We ran r2SCAN meta-GGA on NdCo₉Ga₄ (I4/mcm) and found that its Nd local moment (4f moments not included) is -0.09 Bohr magnetons and its Ga local moment (4f moments not included) is -0.05 Bohr magnetons.